- triclinic B2 O9 P2 Rb2 (No. 2): DFT-r2SCAN E(VB) − E(VB−1) 0.07 eV
- Co₂MnGa(100) (Fm3̄m) deposited on calcium stannate (010) (Pnma): r2SCAN+rVV10 with HSE06 band edges (remark: this method failed a lab check: a barrier's change between two metals on one substrate) electron Schottky barrier 0.93 eV, hole Schottky barrier 3.28 eV
- tetragonal Al1 Pd2 Sb1 Ti2 (No. 122), selenium on the antimony site (SeSb): r2SCAN with HSE06 band edges (remark: further charges may be stable) ε(+/0) − E_v 0.85 eV, donor ionization energy (+/0) 0.02 eV
- monoclinic Fe1 Ge3 Zr3 (No. 12): DFT-r2SCAN net magnetization 0.00 μB per atom
- RuRh5B4 (C2/m): DFT-r2SCAN plasma energy 4.64 eV, v_F,rms 4.00 ×10⁵ m/s, ρ·λ 10.2 ×10⁻¹⁶ Ω m², lowest free-carrier plasma energy 3.86 eV, maximum plasma energy ħω_p 5.70 eV, resistivity scaling figure of merit ρλ for the best axis 6.80 ×10⁻¹⁶ Ω m²
- potassium chloride (110) (Fm3̄m) on a magnesium tetraboride (101) (Pnma) substrate, lattice match 2: r2SCAN+rVV10 with HSE06 band edges VBM of KCl relative to MgB₄ -4.82 eV, CBM of KCl relative to MgB₄ 1.10 eV
- orthorhombic Ag2 In2 S5 Zn1 (No. 20): r2SCAN with the gap of HSE06, with independent particles largest principal static electronic refractive index n(0) 2.45, oscillator energy in the single-oscillator model of refractive index dispersion 4.9 eV
- cubic Au1 Rh1 Ti6 (No. 200): DFT-r2SCAN average imaginary part of the interband relative permittivity (800–2500 nm) 57
- monoclinic ZrO2 (P21/c), Y on Zr's site, in the growth that favours it most: r2SCAN with HSE06 band edges (remark: further charges may be stable) energy of formation for net charge -1 with the electron chemical potential at the VBM 2.71 eV
- monoclinic Cs1 Mn1 S2 (No. 12): r2SCAN+rVV10 distance to the convex hull 41 meV per atom, cohesive energy 3.78 eV atom⁻¹, calculated density 3.57 g/cm^3
- orthorhombic Gd1 Li1 O2 (No. 62): DFT-r2SCAN stiffness matrix element C44 46.1 GPa, stiffness matrix element C55 70.7 GPa, stiffness matrix element C66 44.7 GPa
- LaGaF6 (Fm-3m), holes: r2SCAN + SOC (remark: The holes are so heavy that they may hop rather than move in bands, which the calculation assumes) 300 K Seebeck coefficient when doped to 1e+18 carriers per cubic centimeter 849 μV/K, 300 K Seebeck coefficient when doped to 1e+19 carriers per cubic centimeter 651 μV/K, 300 K Seebeck coefficient when doped to 1e+20 carriers per cubic centimeter 452 μV/K, 300 K Seebeck coefficient when doped to 1e+21 carriers per cubic centimeter 254 μV/K
- tetragonal S2 Ta3 (No. 139): r2SCAN+rVV10 average QTAIM atomic volume of Ta 15.2 Å³, average QTAIM atomic volume of S 20.4 Å³
- rhombohedral Ni1 Ru1 Sn4 (No. 166): DFT-HSE06 lowest zone-center optical phonon frequency (negative if imaginary) 72.22 cm^-1
- KCd2P3O10 (P21/m): r2SCAN shifted to the HSE06 gap RI (long-wavelength limit) 1.65, high-frequency dielectric constant 2.72, index of refraction n for 589 nm light 1.66, birefringence in the long-wavelength limit 0.013, Δn at 589 nm 0.014, Abbe number V_d 70
- rhombohedral Ag4 Ir1 Ni3 (No. 160): DFT-r2SCAN (remark: doubtful) cell volume per atom 14.4 Å³/atom